Calculated properties

TaRu2Zn (space group P4/mmm) by r2SCAN -> unscreened plasma frequency 4.64 eV, square root of the mean-square Fermi velocity 4.88 ×10⁵ m/s, figure of merit ρ0λ 12.3 ×10⁻¹⁶ Ω m², minimum plasma frequency 3.46 eV, max. plasma freq. 5.13 eV, ρ0λ along the best axis 10.6 ×10⁻¹⁶ Ω m²
MgAu2F8 (space group P21/c), Cl_F (site 1 of 4), sublattice concentration 1/32 by HSE06 (remark: doubtful: it relaxed to a cell whose proportions differ from the given one's by over 8%) -> theoretical max. energy gap near EF 3.730 eV, theoretical HOMO-LUMO gap 3.730 eV
Nb4W9Se26 (space group P-62c) by r2SCAN+rVV10 -> interlayer slip barrier per unit area 0.61 meV/Å², barrier height for layer gliding (at the higher-barrier gap where there are two) 0.61 meV/Å²
Fe4Ti2O9 (space group P-1) by r2SCAN+U -> stiffness coefficient c11 331 GPa, stiffness coefficient c12 135 GPa, stiffness coefficient c13 154 GPa, stiffness coefficient c22 282 GPa, stiffness coefficient c23 147 GPa, stiffness coefficient c33 264 GPa
Sn4AsTeSe2 (space group P2/m) by r2SCAN+rVV10 -> worst-axis ρ0λ 27.1 ×10⁻¹⁶ Ω m²
monoclinic hafnia (space group P21/c), Sc_Hf-Si_Hf associate by HSE06 (remark: the host may rearrange around Sc_Hf–Si_Hf(+1)) -> net spin magnetic moment ms at defect charge +1 2 μB
TbCoSi (space group Pnma) by r2SCAN -> bulk modulus K 94 GPa
CrCo2InC (space group P4/mmm) by r2SCAN -> unscreened plasma frequency 3.57 eV, square root of the mean-square Fermi velocity 3.12 ×10⁵ m/s, figure of merit ρ0λ 13.4 ×10⁻¹⁶ Ω m², minimum plasma frequency 3.10 eV, max. plasma freq. 4.36 eV, ρ0λ along the best axis 9.31 ×10⁻¹⁶ Ω m²
Nb3V3Ir2 (space group R32) by r2SCAN -> magnitude of e²qQ/h at the V site 0.314 MHz, highest-frequency V NQR line 0.062 MHz
CaIrPtGa2 (space group P4/nmm) by r2SCAN (remark: metallic, and in good metals electrons carry most of the heat) -> bulk-to-shear modulus ratio 3.69, longitudinal sound velocity 4.10 km s⁻¹, shear sound velocity 1.83 km s⁻¹, mean sound velocity vm 2.07 km s⁻¹, Debye temperature θD 234 K, κph,min 0.62 W m⁻¹ K⁻¹
SrAlSbO4 (space group P21/c) by r2SCAN -> theoretical direct band gap 3.30 eV
MgZnAl2 (space group I-4m2) by r2SCAN -> imaginary part of the interband dielectric function at 0.5 eV 95, imaginary part of the interband dielectric function at 0.75 eV 64, imaginary part of the interband dielectric function at 1 eV 55, imaginary part of the interband dielectric function at 1.25 eV 40, imaginary part of the interband dielectric function at 1.5 eV 34, imaginary part of the interband dielectric function at 2 eV 33
film of Yb on Ge(100) by r2SCAN -> γ_int -2.02 J/m²
amorphous C0.57Si0.27H0.16 (ρ = 2.452 g/cm³) by r2SCAN+rVV10 (remark: a learned potential made the glass) -> tensile modulus 197.705 GPa, average nearest-neighbor bond length 1.778 Å, formation energy per atom 0.335 eV atom⁻¹, pressure (−Tr(σ)/3) 2.349 GPa
Ca2AgZn16 (space group R3m) by r2SCAN -> silver 4d occupation number per atom 9.9, occupied Ag 4d band center relative to the Fermi level -5.35 eV, zinc 3d occupation number per atom 10, occupied Zn 3d band center relative to the Fermi level -7.76 eV
Hf6Zn6N (space group Fd-3m) by r2SCAN -> magnetization M 0.10 Bohr magnetons per atom
Na8HfSb4 (space group Fd-3m), T = 300 K by r2SCAN+rVV10 -> frequency below which phonons contribute 50% of κL 23 cm-1, frequency below which phonons contribute 90% of κL 73 cm-1
AgGa2AsSe2 (space group I-4m2), T = 300 K by r2SCAN+rVV10 -> phononic part of the thermal conductivity for heat flow along the crystallographic a axis 2.2 W m⁻¹ K⁻¹, lattice thermal conductivity along [010] 2.2 W m⁻¹ K⁻¹, c-axis phonon thermal conductivity kph 0.73 W m⁻¹ K⁻¹
La2Ni2Al (space group Cmmm) by r2SCAN -> worst-axis ρ0λ 27.6 ×10⁻¹⁶ Ω m²
Ba2CoSi2O7 (space group P-421m) by r2SCAN+U and HSE06 -> stiffness coefficient c11 145 GPa, stiffness coefficient c12 76.6 GPa, stiffness coefficient c13 65.2 GPa, stiffness coefficient c33 135 GPa, stiffness coefficient c44 42.6 GPa, stiffness coefficient c66 45.1 GPa
CsCe(SeO4)2 (space group P-3) by r2SCAN shifted to the HSE06 gap -> ordinary index no at 589 nm (E ⊥ c) 1.57, refractive index n in the crystallographic c direction at λ = 589 nm 1.59
diamond-cubic Ge (space group Fd-3m), at 600 K by r2SCAN -> cubic force at classical thermal amplitudes (% of harmonic) 21, Γ_4ph as a percentage of Γ_total for heat-carrying phonons 17, percentage of κ_lat carried by phonon coherences 1
Li3PaV2S6 (space group C2/m) by r2SCAN -> enthalpy of formation -1.61 eV atom⁻¹
Ba2Au3Sn (space group Imm2) by r2SCAN -> enthalpy of formation -0.76 eV atom⁻¹